At the r2SCAN meta-GGA level, tetragonal YMg2Pt9 (P4/mmm) shows a states at Fermi level with spin-orbit coupling of 0.81 per eV per atom and a cohesive energy with spin-orbit coupling of 5.21 eV/atom.

According to r2SCAN meta-GGA, tetragonal Zr2Ni2Cu2InAl (P-4m2) has a plasma frequency of 3.28 eV, a rms Fermi velocity of 3.94 ×10⁵ m/s, a resistivity times mean free path of 18.9 ×10⁻¹⁶ Ω m², a lowest plasma frequency of 3.20 eV, a highest plasma frequency of 3.31 eV and a resistivity times mean free path along best axis of 18.4 ×10⁻¹⁶ Ω m².

According to r2SCAN+U, cubic K2MnVF6 (Fm-3m) has a site moments (Mn) of 4.23 μB and a site moments (V) of -2.24 μB.

According to r2SCAN meta-GGA, monoclinic cesium cadmium phosphate (CsCdPO4) (P2_1) has a mean electron effective mass of 0.51 electron masses.

At the r2SCAN meta-GGA level, Cr6Pt (C2/m) shows a net magnetic moment of 0.00 μB per atom.

At the r2SCAN+rVV10 level, Cu2HgGeSe2S2 (C2) shows a bulk modulus of 73 GPa.

At the r2SCAN+U level, tetragonal CuMoSbO6 (P4_2nm) shows an energy above hull of 13 meV/atom, a density of 6.32 g/cm³ and a formation energy with spin-orbit coupling of -1.572 eV/atom.

At the r2SCAN meta-GGA level, LaPd2Cu3 (Cmmm) shows a reflectance (450 nm) of 55 %, a reflectance (550 nm) of 60 %, a reflectance (633 nm) of 61 % and a reflectance (650 nm) of 61 %.

According to r2SCAN+U, monoclinic Ti2Si2O7 (C2/m) has a net magnetic moment of 0.00 μB per atom.

According to r2SCAN meta-GGA, Mg5In6 (C2/m) has a nearest neighbours (Mg–In) of 3.06 Å.

According to r2SCAN meta-GGA, cubic BaAlF6 (Fm-3m) (remark: has imaginary modes; without LO-TO splitting) has a highest zone-center phonon frequency of 581 cm⁻¹.

At the HSE06 hybrid DFT level, triclinic C10H6CrO5 (P-1) shows a calculated least direct gap of 3.39 eV and a calculated band gap with spin-orbit coupling of 3.36 eV.

According to r2SCAN meta-GGA, cubic MgZrPdAu (F-43m) has a bulk modulus of 130 GPa.

According to derived from HSE06, and from the study of self-trapping (r2SCAN, with the carrier's self-interaction removed), with any spin-orbit correction, Na6(BO4)(BO3) (P-1) has a calculated band gap, with any spin-orbit shift, less the depth of the self-trapped hole's level of 1.77 eV.

According to GAM, tetragonal Na3TaSe4 (I-42m) has a calculated smallest direct gap of 2.420 eV.

At the r2SCAN meta-GGA level, tetragonal Nb4NiRh4 (I4/mmm) shows a permittivity at 633 nm (ε1) of 8.7 and a permittivity at 633 nm (ε2) of 36.